When trigonal Ag5MgSbO6 (P-31c, No. 163) is calculated with r²SCAN, the r2SCAN gap without SOC is 0.36 eV. We ran r²SCAN on Tl3V5O14 (P31m) and found that its r2SCAN gap without SOC is 2.09 eV. When Rb2In2SnO6 (C2/m) is calculated with r²SCAN, the r2SCAN gap without SOC is 2.86 eV. We ran r²SCAN on monoclinic Cu3Ga3Te4Se2 (Cc, No. 9) and found that its r2SCAN gap without SOC is 0.51 eV. When triclinic RhSi3P3 (P1, No. 1) is calculated with r²SCAN, the r2SCAN gap without SOC is 0.91 eV. When cubic TlAlO2 (Fd-3m, No. 227) is calculated with r²SCAN, the r2SCAN gap without SOC is 2.64 eV. We ran r²SCAN on KSi2N3 (Cmc21) and found that its r2SCAN gap without SOC is 4.28 eV. When orthorhombic Cs2LiInP2 (Ibam, No. 72) is calculated with r²SCAN, the r2SCAN gap without SOC is 1.51 eV.